Computed values

When PrNiSi$_{2}$ (space group Cmcm, No. 63) is calculated with r2SCAN meta-GGA, the N(E$_{F}$) is 0.41 per eV per atom.